Simulation summary

r²SCAN+rVV10 predicts that indium gallium aluminum arsenide (In2GaAlAs4) [R3m, No. 160] has a cell volume (hexagonal axes) of 607.0 Å³, a number of atoms in the cell of 24 and a volume per atom of 25.29 Å³.
DFT (PBEsol) predicts that intermetallic MgCdY6Sn4 [P4/mmm, No. 123] has a cell volume of 308.3 Å³ and a number of formula units Z of 1.
r²SCANh predicts that Aurivillius-phase strontium bismuth niobate [Cmc21, No. 36] has a cell volume (Z = 4) of 773.4 Å³.
DFT (PBEsol) predicts that Pb6S5Te [P3m1, No. 156] has a cell volume (Z = 1) of 398.0 Å³.
revTPSS predicts that hafnium indium nitride (Hf2InN) [R3m, No. 160] has a cell volume (hexagonal axes) of 197.8 Å³ and a number of atoms in the cell of 12.
MS0 predicts that niobium titanium silicide (NbTiSi) [I4/mmm, No. 139] has a cell volume (Z = 4) of 188.9 Å³.
r2SCAN meta-GGA predicts that manganese titanium fluoride (MnTi2F9) [P-3m1, No. 164] has a cell volume of 184.1 Å³ and a number of atoms in the cell of 12.
DFT (PBEsol) predicts that intermetallic CoNi2 [C2/m, No. 12] has a cell volume of 124.4 Å³, a number of atoms in the cell of 12 and a volume per atom of 10.37 Å³.
r2SCAN meta-GGA predicts that Fe6BP [C2, No. 5] has a cell volume (Z = 4) of 341.4 Å³ and a volume per atom of 10.67 Å³.
CHGNet 0.3.0 (machine-learned potential) predicts that silver antimonide (Ag3Sb) [P-3m1, No. 164] has a cell volume of 82.97 Å³ and a number of formula units Z of 1.
PET-OMat-S (machine-learned potential) gives Ti2NbGa [Fm-3m] a cell volume (16 atoms) of 266.1 Å³.
r2SCAN meta-GGA predicts that aluminum silicide (AlSi) [P21/m, No. 11] has a cell volume (Z = 16) of 606.4 Å³ and a volume per atom of 18.95 Å³.
r²SCAN+D3(BJ) predicts that AuAg3 [I4/mmm] has a cell volume (8 atoms) of 135.4 Å³.
r2SCAN meta-GGA predicts that HgZn3S2Te2 [P3m1, No. 156] has a cell volume of 203.9 Å³ and a number of formula units Z of 1.
HSE06 hybrid DFT predicts that calcium palladium platinum hydride (Ca2PdPtH8) [C2/m, No. 12] has a cell volume (24 atoms) of 261.7 Å³.
r²SCAN+SOC gives silver lithium iodide (Ag4LiI5) [R-3m, No. 166] a cell volume (hexagonal axes, Z = 3) of 856.6 Å³.
DFT (PBEsol) gives L10 NiFe [P4/mmm] a cell volume (2 atoms) of 21.51 Å³ and a volume per atom of 10.75 Å³.
MACE-MPA-0 (machine-learned potential) predicts that K2AcScSe4 [P2/m] has a cell volume of 248.9 Å³ and a number of formula units Z of 1.
vdW-DF-cx gives Ge2InTaO6 [P4/mmm] a cell volume of 132.3 Å³ and a number of atoms in the cell of 10.
AM05 gives intermetallic ZrTiPt [P4/nmm, No. 129] a cell volume (Z = 2) of 104.7 Å³.
r2SCAN meta-GGA gives KPdO2(NO3) [P3, No. 143] a cell volume (24 atoms) of 341.3 Å³.
WC predicts that In5GaP3Sb3 [Pmm2, No. 25] has a cell volume (Z = 1) of 351.8 Å³.
DFT (PBEsol) gives Ni2Si3Ge [Pn-3m, No. 224] a cell volume of 163.4 Å³ and a number of formula units Z of 2.
DFT (PBEsol) predicts that MgAg2GeS4 [I-4, No. 82] has a cell volume (16 atoms) of 347.8 Å³.
r2SCAN meta-GGA predicts that CuGa3As2Se2 [P-4m2, No. 115] has a cell volume (Z = 1) of 178.4 Å³.
PET-OMat-S (machine-learned potential) gives intermetallic RuCu [I41/amd, No. 141] a cell volume of 103.3 Å³ and a number of formula units Z of 4.
DFT (PBEsol) gives intermetallic Ni2HgIn [Fm-3m, No. 225] a cell volume of 236.6 Å³, a number of atoms in the cell of 16 and a volume per atom of 14.79 Å³.
r2SCAN meta-GGA gives intermetallic VNi5 [Cmmm, No. 65] a cell volume of 128.4 Å³ and a number of atoms in the cell of 12.
r2SCAN meta-GGA predicts that intermetallic Ba2Au6Tl5In [Pm, No. 6] has a cell volume (14 atoms) of 365.3 Å³ and a volume per atom of 26.10 Å³.
rVV10 predicts that C4Te6 [P21/c, No. 14] has a cell volume (Z = 2) of 550.1 Å³ and a volume per atom of 27.50 Å³.
r2SCAN meta-GGA predicts that FeRh4Zn2Sn [P4/mmm] has a cell volume of 112.6 Å³ and a number of formula units Z of 1.
Stillinger-Weber (force field) predicts that Hg4SeS3 [P-43m] has a cell volume of 206.7 Å³ and a number of atoms in the cell of 8.